1. orthorhombic Mg2NiO3 (space group Immm), uniaxial [100] strain of -1.5%: PBEsol ω_max(Γ) of the simulation cell 547.9 cm^-1, max. atomic spin moment m_s 1.450 Bohr magnetons, strain energy 1.900 meV/atom, σ (uniaxial, tension positive) -4.474 GPa
2. monoclinic GeSi3 (space group P2/m): PET-MAD-S 1.6 (machine-learned potential) ω_max(Γ) of the simulation cell 494.5 cm^-1
3. AgCaAlTe3 (space group P1): r²SCAN ω_max(Γ) of the simulation cell 322.5 cm^-1, hole eff. mass (directional harmonic avg.) 0.533 m0
4. cubic UGe3 (space group Pm-3m): MACE-MPA-0 (machine-learned potential) ω_max(Γ) of the simulation cell 192.9 cm^-1
5. Sn2Pb2SSeTe2 (space group R3m), 2 + 2 superlattice: PET-MAD-S 1.6 (machine-learned potential) ω_max(Γ) of the simulation cell 193.3 cm^-1
6. rhombohedral BaAlBSnO6 (space group R3): r²SCAN ω_max(Γ) of the simulation cell 1118 cm^-1
7. tetragonal AgAuCdSiS4 (space group I-4): PBEsol ω_max(Γ) of the simulation cell 485.7 cm^-1
8. tetragonal Ba2IBr3 (space group P-4m2): r²SCAN+D3(BJ) ω_max(Γ) of the simulation cell 113.3 cm^-1, mixing enthalpy with respect to Fm-3m BaI2 and Fm-3m BaBr2 19.95 meV/atom